First-principles data

compound, symmetry, theory, remark, E_form [eV/atom], experiment
orthorhombic RuAl2, Pnma, r2SCAN, -, -0.68, -
trigonal In2Al2TeS5, P31, HSE06, -, -0.87, -
orthorhombic ordered In0.25Ga0.5Al0.25, Pmmm, optB88-vdW, doubtful: it includes the strain energy of another functional's geometry, 0.07, -
tetragonal MgCN2 (magnesium carbodiimide), I-42d, HSE06, -, -0.12, MgCN2 (R-3m): formation enthalpy = -61 kcal/mol (298 K)